First-principles data

r2SCAN+U+rVV10 predicts that I₄MnNa (C2/m) has an abs(CQ) for Mn of 11.0 MHz and a position of the highest-frequency peak in the manganese NQR spectrum of 3.22 MHz.
r2SCAN gives B₆Co₂₁Sc₂ (Fm-3m) a scandium electric field gradient (Vzz) of 0.00 ×10²¹ V/m², a boron electric field gradient (Vzz) of 0.30 ×10²¹ V/m², an EFG asymmetry parameter η at the B site of 0.00, an abs(CQ) for B of 0.298 MHz and a position of the highest-frequency peak in the boron NQR spectrum of 0.149 MHz.
r2SCAN predicts that AuMnSn (F-43m) has a R at λ = 450 nm of 46 %, a R at λ = 550 nm of 39 %, a R at λ = 633 nm of 35 % and a R at λ = 650 nm of 34 %.
r2SCAN gives Fe₅Hf₆Mn (Immm) a magnetization M of 0.0 μ_B/atom.
r2SCAN predicts that Rh₆TiW (P-6m2) has an average Bader volume per Ti atom of 8.9 Å^3, an average Bader volume per W atom of 13.2 Å^3 and an average Bader volume per Rh atom of 15.0 Å^3.
r2SCAN+rVV10 shifted to the HSE06 gap gives RbBiCl4 (C2/c) a n(0) of 1.84, an electronic dielectric constant of 3.38, a refractive index at a wavelength of 589 nm of 1.89, a birefringence Δn at long wavelengths of 0.067, a Δn(589 nm) of 0.070 and an Abbe number (νd) of 21.
r2SCAN predicts that Sc5CoPd4 (P4/mmm) has an optical absorption per unit volume of a small spherical particle in water between 400 and 700 nm of 26 μm²/μm³ and an optical absorption per unit volume of a small spherical particle in water between 700 and 1350 nm of 7.7 μm²/μm³.
r2SCAN gives Cl₃GeIn (R3c) a magnetization M of 0.0 μ_B/atom.